Simulation summary

Ba2ScAlS5 (Cmc21)
functional: r²SCAN+rVV10
average atomic basin volume of barium from Bader analysis: 25.5 Å3
average atomic basin volume of scandium from Bader analysis: 10.4 Å3
average atomic basin volume of aluminum from Bader analysis: 5.4 Å3
average atomic basin volume of sulfur from Bader analysis: 31.3 Å3

NpLi2KBr6 (R3)
functional: r²SCAN+U
average atomic basin volume of potassium from Bader analysis: 21.8 Å3
average atomic basin volume of lithium from Bader analysis: 4.2 Å3
average atomic basin volume of neptunium from Bader analysis: 23.0 Å3
average atomic basin volume of bromine from Bader analysis: 41.4 Å3